First-principles data

compound & space group & case & method & result \\
\hline
GdCoGe$_3$ & No. 31 & - & PBEsol+DMFT & largest local d moment surviving at long times in the paramagnet 0.072 Bohr magnetons; highest instantaneous on-site magnetic moment of the d electrons 1.349 Bohr magnetons; quasiparticle mass enhancement 1.115 \\
TaNbAsN & No. 25 & - & PBEsol & elastic-constant Debye temperature T$_D$ 476.1 K \\
NiPt & No. 12 & Ni-site Co (next to 4 Ni and 8 Pt), 1 in 16 & r2SCAN & a-axis lattice constant 5.334 angstrom; cell parameter along the b axis 5.329 angstrom; c-axis lattice parameter 7.879 angstrom; average distance from the impurity site to the 12 nearest atoms 2.655 angstrom; ΔV/V (per-atom volumes) 0.271 % \\
CsNp(PO$_4$)$_2$ & No. 147 & - & r2SCAN+U & magnetization 0.11 T \\